PBEsol gives AlCo2Nb (P4/mmm, tetragonal) a ρ × λ (directional average) of 8.118 10⁻¹⁶ Ω m², a resistivity–mean free path product in the basal plane of 8.068 10⁻¹⁶ Ω m², a c-axis resistivity scaling figure of merit (ρ0λ) of 8.219 10⁻¹⁶ Ω m², a Poisson's ratio (Voigt–Reuss–Hill average) of 0.294, a longitudinal wave speed cL in a polycrystal of 6.582 km/s and a vt (polycrystal) of 3.556 km/s.
r2SCAN predicts that CrTiAs2 (P-3m1, trigonal) has a ρ of 6.08 g/cm^3, an E_hull (compound itself excluded from the hull) of -2 meV/atom, a cohesive energy of 4.21 eV/atom and a density of states at the Fermi level of 0.36 per eV per atom.
SevenNet-l3i5 (machine-learned potential) predicts that the (110) surface of chalcopyrite CdGeP2 (I-42d) (10.1 Å film) has a specific surface energy of 0.54 J m-2.
PBE0 gives RbF2 (I4/mmm, tetragonal) a formation energy from the elements of -1.82 eV/atom.